Simulation summary

r²SCAN predicts that Na4Er3InO8 (space group R-3m) has an electron DOS effective mass of 0.38 mₑ, a CB effective density of states at 300 K of 6e+18 cm⁻³ and an energy difference between the first and second conduction bands of 1.98 eV.
r²SCAN+rVV10 gives BaCeBr6 (space group Cc) an electron DOS effective mass of 39 mₑ, a CB effective density of states at 300 K of 6.1e+21 cm⁻³, an energy difference between the first and second conduction bands of 0.00 eV, a hole effective mass m_p* of 6.9 mₑ, a DOS effective mass m*_DOS (holes) of 7.2 mₑ and a hole effective density of states (Nv) at 300 K of 4.9e+20 cm⁻³.
r²SCAN+U predicts that CaU(PO4)2 (space group Pnma) has an electron DOS effective mass of 5.1 mₑ, a CB effective density of states at 300 K of 2.9e+20 cm⁻³, an E(next same-spin CB) − E(lowest CB) of 0.00 eV, an opposite-spin CB edge relative to the overall CB minimum of 1.01 eV, a hole effective mass m_p* of 39 mₑ and a DOS effective mass m*_DOS (holes) of 22 mₑ.
r²SCAN gives SrAlIO6 (space group P-31c) an electron DOS effective mass of 0.69 mₑ, a CB effective density of states at 300 K of 1.4e+19 cm⁻³, an energy difference between the first and second conduction bands of 0.26 eV, a hole effective mass m_p* of 9.2 mₑ, a DOS effective mass m*_DOS (holes) of 18 mₑ and a hole effective density of states (Nv) at 300 K of 2e+21 cm⁻³.
r²SCAN+rVV10 gives Cs2NaHoI6 (space group I4/m) an electron DOS effective mass of 4.8 mₑ, a CB effective density of states at 300 K of 2.6e+20 cm⁻³, an energy difference between the first and second conduction bands of 0.00 eV, a hole effective mass m_p* of 1.7 mₑ, a DOS effective mass m*_DOS (holes) of 5.7 mₑ and a hole effective density of states (Nv) at 300 K of 3.4e+20 cm⁻³.
r²SCAN+rVV10 gives C6H4S4 (space group P21/c) an electron DOS effective mass of 2.7 mₑ, a CB effective density of states at 300 K of 1.1e+20 cm⁻³, an energy difference between the first and second conduction bands of 0.03 eV, a hole effective mass m_p* of 2.4 mₑ, a DOS effective mass m*_DOS (holes) of 2.3 mₑ and a hole effective density of states (Nv) at 300 K of 9e+19 cm⁻³.
r²SCAN gives Ca2TiO4 (space group P21/c) an electron DOS effective mass of 4.1 mₑ, a CB effective density of states at 300 K of 2e+20 cm⁻³, an energy difference between the first and second conduction bands of 0.00 eV, a hole effective mass m_p* of 6.8 mₑ, a DOS effective mass m*_DOS (holes) of 7.6 mₑ and a hole effective density of states (Nv) at 300 K of 5.2e+20 cm⁻³.
r²SCAN+rVV10 gives LiYPaS4 (space group Imma) an electron DOS effective mass of 0.92 mₑ, a CB effective density of states at 300 K of 2.2e+19 cm⁻³, an E(next same-spin CB) − E(lowest CB) of 0.00 eV, an opposite-spin CB edge relative to the overall CB minimum of 0.18 eV, a hole effective mass m_p* of 12 mₑ and a DOS effective mass m*_DOS (holes) of 7.2 mₑ.
r²SCAN+rVV10 gives C14H14Cl2N2O4Zn (space group C2/c) an electron DOS effective mass of 2.7 mₑ, a CB effective density of states at 300 K of 1.1e+20 cm⁻³, an energy difference between the first and second conduction bands of 0.00 eV, a hole effective mass m_p* of 3.3 mₑ, a DOS effective mass m*_DOS (holes) of 5.6 mₑ and a hole effective density of states (Nv) at 300 K of 3.3e+20 cm⁻³.
r²SCAN+rVV10 predicts that K2Cd2SeS2 (space group C2/m) has an electron DOS effective mass of 0.27 mₑ, a CB effective density of states at 300 K of 3.5e+18 cm⁻³, an energy difference between the first and second conduction bands of 1.93 eV, a hole effective mass m_p* of 1.1 mₑ, a DOS effective mass m*_DOS (holes) of 3.0 mₑ and a hole effective density of states (Nv) at 300 K of 1.3e+20 cm⁻³.
r²SCAN gives Rb2Na3IO6 (space group C2/m) an electron DOS effective mass of 0.49 mₑ, a CB effective density of states at 300 K of 8.7e+18 cm⁻³, an energy difference between the first and second conduction bands of 2.98 eV, a hole effective mass m_p* of 9.8 mₑ, a DOS effective mass m*_DOS (holes) of 13 mₑ and a hole effective density of states (Nv) at 300 K of 1.1e+21 cm⁻³.
r²SCAN predicts that BaCuO2(O2) (space group P-1) has an electron DOS effective mass of 5.9 mₑ, a CB effective density of states at 300 K of 3.6e+20 cm⁻³, an E(next same-spin CB) − E(lowest CB) of 0.39 eV, a hole effective mass m_p* of 3.6 mₑ, a DOS effective mass m*_DOS (holes) of 5.7 mₑ and a hole effective density of states (Nv) at 300 K of 3.4e+20 cm⁻³.
r²SCAN gives NaZn2GaS4 (space group I-42m) an electron DOS effective mass of 0.23 mₑ, a CB effective density of states at 300 K of 2.7e+18 cm⁻³, an energy difference between the first and second conduction bands of 1.11 eV, a hole effective mass m_p* of 1.1 mₑ, a DOS effective mass m*_DOS (holes) of 1.2 mₑ and a hole effective density of states (Nv) at 300 K of 3.3e+19 cm⁻³.
r²SCAN+U predicts that Cs(UO2)2(C2O4)2(OH)·H2O (space group P21/m) has an electron DOS effective mass of 44 mₑ, a CB effective density of states at 300 K of 7.4e+21 cm⁻³, an energy difference between the first and second conduction bands of 0.00 eV, a hole effective mass m_p* of 3.6 mₑ, a DOS effective mass m*_DOS (holes) of 7.4 mₑ and a hole effective density of states (Nv) at 300 K of 5e+20 cm⁻³.
r²SCAN+rVV10 gives C10H12IN3O6S (space group P21/m) an electron DOS effective mass of 16 mₑ, a CB effective density of states at 300 K of 1.6e+21 cm⁻³, an energy difference between the first and second conduction bands of 0.00 eV, a hole effective mass m_p* of 4.4 mₑ, a DOS effective mass m*_DOS (holes) of 4.8 mₑ and a hole effective density of states (Nv) at 300 K of 2.6e+20 cm⁻³.
r²SCAN gives ThSn2O6 (space group C2/m) an electron DOS effective mass of 0.42 mₑ, a CB effective density of states at 300 K of 6.8e+18 cm⁻³, an energy difference between the first and second conduction bands of 1.86 eV, a hole effective mass m_p* of 5.0 mₑ, a DOS effective mass m*_DOS (holes) of 8.6 mₑ and a hole effective density of states (Nv) at 300 K of 6.4e+20 cm⁻³.
r²SCAN gives La2PdPtO6 (space group C2/m) an electron DOS effective mass of 1.4 mₑ, a CB effective density of states at 300 K of 4.2e+19 cm⁻³, an energy difference between the first and second conduction bands of 1.49 eV, a hole effective mass m_p* of 1.7 mₑ, a DOS effective mass m*_DOS (holes) of 1.7 mₑ and a hole effective density of states (Nv) at 300 K of 5.5e+19 cm⁻³.
r²SCAN+rVV10 predicts that Rb3ScNp2S6 (space group C2/m) has an electron DOS effective mass of 0.68 mₑ, a CB effective density of states at 300 K of 1.4e+19 cm⁻³, an E(next same-spin CB) − E(lowest CB) of 0.38 eV, an opposite-spin CB edge relative to the overall CB minimum of 0.31 eV, a hole effective mass m_p* of 1.2 mₑ and a DOS effective mass m*_DOS (holes) of 1.7 mₑ.
r²SCAN gives ordered Na0.5Li0.5H (space group R-3m) an electron DOS effective mass of 1.8 mₑ, a CB effective density of states at 300 K of 5.9e+19 cm⁻³, an energy difference between the first and second conduction bands of 0.12 eV, a hole effective mass m_p* of 1.2 mₑ, a DOS effective mass m*_DOS (holes) of 11 mₑ and a hole effective density of states (Nv) at 300 K of 9.2e+20 cm⁻³.
r²SCAN+U predicts that Na2BiMoF8 (space group P2/m) has an electron DOS effective mass of 0.87 mₑ, a CB effective density of states at 300 K of 2e+19 cm⁻³, an E(next same-spin CB) − E(lowest CB) of 1.41 eV, a hole effective mass m_p* of 22 mₑ, a DOS effective mass m*_DOS (holes) of 19 mₑ and a hole effective density of states (Nv) at 300 K of 2.1e+21 cm⁻³.
r²SCAN+rVV10 predicts that C12H11Br2CuN3 (space group P21) has an electron DOS effective mass of 10 mₑ, a CB effective density of states at 300 K of 8.2e+20 cm⁻³, an E(next same-spin CB) − E(lowest CB) of 0.00 eV, an opposite-spin CB edge relative to the overall CB minimum of 1.15 eV, a hole effective mass m_p* of 3.8 mₑ and a DOS effective mass m*_DOS (holes) of 3.1 mₑ.
r²SCAN+rVV10 gives Tl2Nb3Br9 (space group C2/m) an electron DOS effective mass of 12 mₑ, a CB effective density of states at 300 K of 1e+21 cm⁻³, an energy difference between the first and second conduction bands of 0.00 eV, a hole effective mass m_p* of 3.9 mₑ, a DOS effective mass m*_DOS (holes) of 3.3 mₑ and a hole effective density of states (Nv) at 300 K of 1.5e+20 cm⁻³.
r²SCAN gives Li4SnIrO6 (space group C2) an electron DOS effective mass of 15 mₑ, a CB effective density of states at 300 K of 1.5e+21 cm⁻³, an E(next same-spin CB) − E(lowest CB) of 2.66 eV, a hole effective mass m_p* of 3.7 mₑ, a DOS effective mass m*_DOS (holes) of 3.9 mₑ and a hole effective density of states (Nv) at 300 K of 1.9e+20 cm⁻³.
r²SCAN predicts that CuAuGa2S4 (space group I-4) has an electron DOS effective mass of 0.14 mₑ, a CB effective density of states at 300 K of 1.3e+18 cm⁻³, an energy difference between the first and second conduction bands of 1.81 eV, a hole effective mass m_p* of 1.0 mₑ, a DOS effective mass m*_DOS (holes) of 1.2 mₑ and a hole effective density of states (Nv) at 300 K of 3.3e+19 cm⁻³.